Ga0.867As0.133P in F-43m, random alloy / DFT-r2SCAN (remark: The cell didn't keep the structure that is given, since it was strained by 5%, so its values are those of a distorted form) / mixing energy: 27.9 meV/atom / mixing enthalpy interaction parameter: 0.483 eV per shared site / ρ: 4.08 g/cm3 / unit-cell volume increase over the Vegard value: -0.5 %
Cu2NiIn in P4/mmm / MACE-MPA-0 (machine-learned potential) / lowest zone-center optical phonon frequency (negative if imaginary): 100.3 1/cm
Hf0.62Sc0.38O1.81 glass / r²SCAN+rVV10 (remark: a learned potential made the glass) / electronic contribution to the dielectric constant: 4.41 / static dielectric constant ε0: 21.4
Ca2Ir3Zn in R-3m, No. 166 / DFT-r2SCAN / net spin moment: 0.00 μB per atom
WMoS4 in P-3m1 / r²SCAN+rVV10 / electron DOS effective mass: 2.8 m0 / effective density of states for electrons at T = 300 K: 1.2e+20 per cm³ / energy separation to the next conduction band: 0.00 eV / effective mass of a hole (m*h): 0.91 m0 / valence-band density-of-states effective mass: 0.81 m0 / effective density of states at the valence band edge at 300 K: 1.8e+19 per cm³
Ti6N in P-31m, No. 162, (0001) surface plane / DFT-r2SCAN / specific surface energy: 2.43 J m⁻²
AgTeO in P1, No. 1, -2% biaxial strain in the (001) plane / DFT-PBEsol (remark: without LO-TO splitting) / highest-frequency Γ mode without LO–TO splitting: 607 1/cm
Ti3CrB4 in Pm / r²SCAN with spin–orbit coupling / Cr orbital moment for magnetization along the b axis: -0.008 Bohr magnetons
ScNiGa2 on an AlAs (001) substrate / r²SCAN with HSE06 band edges (remark: this method failed its lab check) / Schottky barrier to the conduction band: 0.59 eV / Schottky barrier to the valence band: 1.40 eV
Sc2Ga in P63/mmc, No. 194 / DFT-r2SCAN / volume dependence of the magnetic moment, ∂ln m/∂ln V: 0.26 / K: 76.9 GPa
Y3NiGe2 in Pnma, No. 62, (001) surface plane / r²SCAN+rVV10 / specific surface energy: 1.43 J m⁻²
amorphous Al54La46 oxynitride with 5% N / r²SCAN+rVV10 (remark: a learned potential made the glass; this method failed its lab check; its conductivities tend to be low) / κAF at 600 K: 0.891 W/(m K)
Ca3OSe2 in C2/c, No. 15 / DFT-r2SCAN / 11 component of the elastic stiffness tensor in Voigt notation: 64.6 GPa / 12 component of the elastic stiffness tensor in Voigt notation: 31.1 GPa / 13 component of the elastic stiffness tensor in Voigt notation: 35.8 GPa / 22 component of the elastic stiffness tensor in Voigt notation: 111 GPa / 23 component of the elastic stiffness tensor in Voigt notation: 34.0 GPa / 33 component of the elastic stiffness tensor in Voigt notation: 102 GPa
K2NaH2IO6·4H2O in P-1, No. 2 / r²SCAN+rVV10 / energy above the ground-state hull: 0.0 meV/atom / cohesive energy (E_coh): 3.53 eV/atom / ρ: 2.76 g/cm3 / formation energy with SOC: -1.185 eV/atom
Ni6SiS2 in I4mm, No. 107 / DFT-HSE06 / maximum magnitude of the atomic-sphere moment μ(Ni): 0.92 Bohr magnetons
MgSc2Co in P4/mmm, (110) surface, 8.8 Å film / DFT-r2SCAN / electronic DOS in a window of about ±0.2 eV centered on the Fermi energy: 0.454 states/eV per atom / spin polarization near EF: 24.62 % / maximum site-projected spin moment: 1.195 Bohr magnetons